Computed values

Within DFT (r2SCAN), ullmannite-type IrBiTe is found to have a bulk-to-shear modulus ratio of 1.61, a longitudinal wave speed cL of 4.21 km/s, a shear sound velocity of 2.45 km/s, an average elastic wave velocity vm of 2.72 km/s, a ΘD of 282 K and a minimum phonon thermal conductivity of 0.62 W m-1 K-1.

Within hybrid DFT (HSE06), neutral O_{i} in FrLiWO4 (francium lithium tungsten oxide) (I-4) (28-atom supercell) is found to have a computed maximum bandgap in the neighbourhood of the Fermi energy of 3.474 eV, a computed energy of the lowest unoccupied state relative to the highest occupied state of 2.569 eV, a total spin moment ms of the cell of 2 μ_B and a maximum local spin moment of 1.529 μ_B.

Li6RuN4 (lithium ruthenium nitride) (P4_2/nmc) was studied in DFT (r2SCAN), where its mean atomic volume equals 9.7 Å³/atom.

In2GaAsBi2 (Imm2) was studied in hybrid DFT (HSE06), where its computed band-gap energy equals 0.00 eV.

CdCl2-type cobalt chloride (absolute temperature 600 K) was studied in r²SCAN+U+rVV10, where its phonon frequency below which 50% of the heat is carried for a grain size of 100 nm equals 73 cm^-1 and its phonon frequency below which 90% of the heat is carried for a grain size of 100 nm equals 143 cm^-1.

Within DFT (r2SCAN), intermetallic Sr8CuIn2 (C2/m) is found to have an elastic constant C11 of 26.9 GPa, an elastic constant C12 of 12.8 GPa, an elastic constant C13 of 11.8 GPa, an elastic constant C22 of 38.2 GPa, an elastic constant C23 of 13.8 GPa and an elastic constant C33 of 30.0 GPa.

Within DFT-PBEsol, a (100)-oriented surface of MgCd4O5 (magnesium cadmium oxide) (I-4) (11.8-Å-thick slab) is found to have an E_vac − E_VBM of 5.75 eV.

Pb2BaIF5 (P4/nmm) was studied in r²SCAN shifted to the HSE06 gap + SOC, where its optical absorption edge at 1 μm⁻¹ (direct transitions only) equals 3.57 eV, its computed absorption edge offset above Eg equals 0.16 eV, its optical absorption edge at 10 μm⁻¹ (direct transitions only) equals 3.95 eV, its 589 nm absorption coefficient due to k-conserving transitions equals 0.00 per μm and its ideal solar cell efficiency for a 0.5 μm thick absorber with direct absorption only equals 0.9 %.

Within DFT-PBEsol, CuLiMgSiSTe3 (P1) is found to have a compression modulus of 44 GPa.

Within linear response in r²SCAN, Ti2MoCu (P4/mmm) (spin-orbit: if heavy) is found to have an electron-phonon coupling strength of 0.65.

Cr2FeAl (Immm) was studied in DFT (r2SCAN), where its net spin moment equals 0.00 μB per atom.

Within DFT (r2SCAN), Ba3BP3O12 (Ibca) (gap: HSE06, wavelength: 589, thickness: 500) is found to have a computed Kane energy EP of the lowest direct interband transition of 0.00 eV.

Within hybrid DFT (HSE06), AcRhAs2O8 (C2/m) is found to have a computed band-gap energy of 3.36 eV.

Cu5Ga (Cmmm) (+2% biaxial strain in the (001) plane, other dimensions held) was studied in hybrid DFT (HSE06), where its lowest optical phonon frequency at Γ (imaginary shown as negative) equals 115.5 cm^-1.

Within DFT-PBEsol, MgBeZn2Te4 (magnesium beryllium zinc telluride) (R3m) (-0.8% equibiaxial strain in (10-10)) is found to have a mean atomic volume of 27.4 Å³/atom.

Ag3HfF8 (silver hafnium fluoride) (Pm-3m) was studied in DFT (r2SCAN), where its ε1 at 633 nm equals 2.8 and its imaginary part of the dielectric function at 633 nm equals 0.01.

Within DFT (r2SCAN), Ca5Sn3H (calcium tin hydride) (I4/mcm) is found to have an electron occupation of the 5s subshell per tin atom of 1.7, a barycentre of the filled part of the Sn 5s band referenced to the Fermi energy of -6.72 eV, an electron occupation of the 5p subshell per tin atom of 4.1, a barycentre of the filled part of the Sn 5p band referenced to the Fermi energy of -1.28 eV, an electron occupation of the 1s subshell per hydrogen atom of 1.6 and a barycentre of the filled part of the H 1s band referenced to the Fermi energy of -4.04 eV.

K2SiTe3O12 (R-3m) was studied in DFT (r2SCAN), where its potassium electric field gradient (Vzz) equals 0.35 ×10²¹ V/m², its K quadrupolar asymmetry parameter ηQ equals 0.00, its abs(CQ) for K equals 0.511 MHz, its highest ν_NQR(K) equals 0.255 MHz, its silicon electric field gradient (Vzz) equals -0.24 ×10²¹ V/m² and its Si quadrupolar asymmetry parameter ηQ equals 0.00.

Within DFT-PBEsol, MgPd5Te (P4/mmm) is found to have a mean atomic volume of 16.6 Å³/atom.

Within HSE06+D3, a 2D sheet of As2OS2 (P1) (1L nanosheet) is found to have a cleavage energy of 0.20 J/m2.

intermetallic Fe4CoNi (C2/m) was studied in DFT (r2SCAN), where its electron occupation of the 3d subshell per iron atom equals 6.7, its barycentre of the filled part of the Fe 3d band referenced to the Fermi energy equals -3.11 eV, its electron occupation of the 3d subshell per cobalt atom equals 7.8, its barycentre of the filled part of the Co 3d band referenced to the Fermi energy equals -2.91 eV, its electron occupation of the 3d subshell per nickel atom equals 8.8 and its barycentre of the filled part of the Ni 3d band referenced to the Fermi energy equals -2.91 eV.

Within DFT (r2SCAN), VMo3Ga2C2 (vanadium molybdenum gallium carbide) (P3m1) is found to have an E_f of -0.24 eV per atom.

Bi2SO6 (C2/c) was studied in DFT-PBEsol, where its isotropic aggregate VS equals 2.281 km/s and its Debye temperature ΘD from the average sound velocity equals 324.4 K.

Within HSE06 + SOC, Ag2BeSnS4 (silver beryllium tin sulfide) (I-42m) is found to have an undoped Seebeck coefficient at 900 K of -522 uV/K.

SrCuCoF6 (strontium copper cobalt fluoride) (C2) was studied in r²SCAN+U and HSE06, where its centre of the most intense infrared absorption band equals 376 cm^-1, its intensity of the strongest IR band equals 356 km/mol, its summed IR intensity ΣI_IR equals 1841 km/mol and its highest polar longitudinal optical phonon frequency equals 524 cm^-1.

Within r²SCAN+rVV10, amorphous Ge13Se57S30 (remark: a learned potential made the glass) is found to have a density (d) of 3.584 g cm⁻³, a Young's modulus E of 11.640 GPa, an average coordination number of 2.257, an average bond length of 2.293 Å and an energy of formation from the elements of -0.031 eV per atom.

Within DFT (r2SCAN), Na2NdHoO4 (sodium neodymium holmium oxide) (I-4m2) (remark: 4f levels left out) is found to have an energy above the convex hull of 12 meV/atom and a theoretical density of 6.07 g cm⁻³.

intermetallic La2Al3Ga (Pmm2) was studied in DFT-PBEsol, where its mean atomic volume equals 24.2 Å³/atom.

Sc2Mn2GeSiC (Cm) was studied in DFT (r2SCAN), where its logarithmic derivative of the magnetic moment with respect to volume equals 2.07 and its bulk modulus (K) equals 105 GPa.

Mg2VO3 (magnesium vanadium oxide) (I4/mmm) (temperature: 300) was studied in Boltzmann equation in r²SCAN (remark: without scattering by spins), where its mean phonon thermal conductivity at 300 K calculated with the r2SCAN functional equals 33.4 W m-1 K-1, its smallest principal value of the lattice thermal conductivity tensor at 300 K from the Boltzmann transport equation with r²SCAN equals 22.79 W m-1 K-1 and its max-to-min anisotropy ratio of the phonon thermal conductivity at 300 K from r²SCAN BTE calculations equals 1.70.

AlNbO4 (Cmcm) was studied in DFT (r2SCAN) (remark: doubtful: two programs disagree under PBEsol), where its effective mass of electrons equals 2.06 m_e.

Within DFT (r2SCAN), intermetallic LaRuGa4 (Pmma) is found to have a mean atomic volume of 19.0 Å³/atom.